Computed values

Formula	Space group	Case	Theory	GGA-PBEsol bandgap Eg [eV]	expt.
SnRh2Np	Fm-3m, No. 225	compare: elements	PBEsol	0.00	band gap = 0 eV (a metal, no gap)
ZrInS2	R3m, No. 160	compare: mixture	PBEsol	0.00	-